Computed values

According to r2SCAN with HSE06 band edges, a zinc monovacancy (V_Zn) in ordered ZnSe0.5S0.5 (space group #156) (position 1a, x/a = 0, y/b = 0, z/c = 0) has a charge-state transition level (-/2-) referenced to the VBM of 0.89 eV and a charge-state transition level (-/2-) under the CBM of 1.77 eV.
At the r2SCAN with HSE06 band edges level, the fluorine self-interstitial (F_i) in FO5SeSrV (space group #61) shows a no. of unpaired e⁻ (charge +1) of 0.00, a no. of unpaired e⁻ (charge 0) of 1 and a no. of unpaired e⁻ (charge -1) of 0.00.
At the r2SCAN with spin–orbit coupling level, Zn2TiF8 (space group C2/m) shows a magnitude of the valence-band spin splitting of 0.00 meV, a valence-band spin-splitting constant of 0.00 eV Å, an energy separation of the spin-split conduction bands of 0.00 meV and a spin-splitting strength α in the conduction band of 0.00 eV Å.
According to DFT (r2SCAN), C4Cr8GaGe3 (space group #187) has a net magnetization of 0.09 Bohr magnetons per atom.
At the optB88-vdW level, TaMoW2 (space group Fm-3m) shows a bulk modulus of 267 GPa.
According to HSE06+D3(BJ), a neutral oxygen monovacancy (V_O) in BrCl2NbO (space group #5) (30-atom simulation cell) has a calculated widest DOS gap near the Fermi level EF of 1.678 eV, a calculated HOMO-LUMO gap of 0.470 eV, a net spin magnetization integrated over the cell of 2 μB and a maximum local spin moment of 0.428 μB.
According to r2SCAN+rVV10, LaTe (space group P63/mmc) has a lanthanum 5d occupation number per atom of 2.2, a lanthanum 4f occupation number per atom of 0.2, an occupied La 4f band center relative to the Fermi level of -2.34 eV, a tellurium 5s occupation number per atom of 1.6, an occupied Te 5s band center relative to the Fermi level of -12.12 eV and a tellurium 5p occupation number per atom of 4.4.
According to r2SCAN with spin–orbit coupling, free holes in AgCd2InS4 (space group #121) (remark: The undoped crystal's own electrons and holes change the coefficient by 10 μV/K or more up to 10¹⁸ per cm³ at 900 K, and the second set's often at heavier doping and lower temperature too. Those values hang on the gap, and on giving electrons and holes the same relaxation time. r2SCAN usually makes a gap too narrow. HSE06 gives these bands a gap of 1.77 eV) has a maximum power factor per unit relaxation time (PF/τ) at 300 K of 14 ×10¹⁰ W/(m K² s), a maximum power factor per unit relaxation time (PF/τ) at 600 K of 37 ×10¹⁰ W/(m K² s) and a maximum power factor per unit relaxation time (PF/τ) at 900 K of 53 ×10¹⁰ W/(m K² s).
At the r2SCAN with HSE06 band edges level, In on Zn's site in 4H-ZnS (space group P63mc) (site 2a at 0 0 0, in the growth that favours it most) (remark: further charges may be stable) shows a formation energy in the +1 charge state with the Fermi level at the valence band maximum of -1.49 eV and a formation energy in the -1 charge state with the Fermi level at the valence band maximum of 4.66 eV.
At the DFT (r2SCAN) level, Ir2Nb3Ti3 (space group #155) shows a Ti–Nb nearest-neighbor distance of 2.53 angstrom and a Nb–Ir nearest-neighbor distance of 2.82 angstrom.
At the r2SCAN+DMFT at 600 K with a fixed double counting, paramagnetic level, Ti4CoBi2 (space group I4/mcm) shows a charge gap of the paramagnetic DMFT solution of 0.0 eV, a DMFT mass enhancement of 1.32, a DMFT instantaneous local magnetic moment of 1.631 μB and a local magnetic moment at long times in dynamical mean-field theory of 0.20 μB.
At the r2SCAN+rVV10 level, P2S4Zr5 (space group #166) shows an E_form of -1.69 eV per atom.
At the DFT (r2SCAN) level, Be4N4Pa (space group #87) (remark: the magnetic order is undecided) shows a largest atomic magnetic moment of 0.53 μB, a Js of 0.12 T and an energetic preference for ferromagnetism over the lowest-lying alternative ordering of 0.0 meV per magnetic atom.
At the r2SCAN+U level, a (110)-oriented GeMn2O4 surface (space group #62) (2 O termination above GeO) shows an E_surf of 1.34 J m⁻².
At the DFT (r2SCAN) level, Y6Ag5Sn (space group Immm) shows a color coordinate L* of 71, a CIE a* of 0.00, a b* of 8 and a metric chroma C*ab of 8.
According to r2SCAN with spin–orbit coupling, electrons in AgBi4F13 (space group I-4) (remark: The electrons are so heavy that they may hop rather than move in bands, which the calculation assumes) has a S (600 K, doping 1e+18 cm⁻³) of -793 μV/K, a S (600 K, doping 1e+19 cm⁻³) of -594 μV/K, a S (600 K, doping 1e+20 cm⁻³) of -395 μV/K and a S (600 K, doping 1e+21 cm⁻³) of -193 μV/K.